DFT results

Cu1 Gd2 O4 [I4/mmm], ε_[100] = -1.6%, uniaxial
functional: PBEsol+DMFT
electronic specific heat coefficient C_el/T: 3.465 mJ/(mol K²)

Co2 Ni1 Ru1(11-20) surface [P-6m2], 3.8 Å slab
functional: PBEsol+DMFT
electronic specific heat coefficient C_el/T: 151.44 mJ/(mol K²)